Formula & Space group & Theory & Result \\
\hline
wakefieldite (YVO$_4$) & - & r²SCAN & volume of the conventional unit cell (Z = 4) 319.7 Å³ \\
bcc In & - & PBEsol & cell volume (2 atoms) 51.57 Å³ \\
V$_2$ReC & P6$_3$/mmc & r²SCAN & unit-cell volume 92.72 Å³; number of formula units Z 2 \\
Sr$_3$Bi$_2$O & Pbam & r²SCAN+rVV10 & cell volume (24 atoms) 731.0 Å³ \\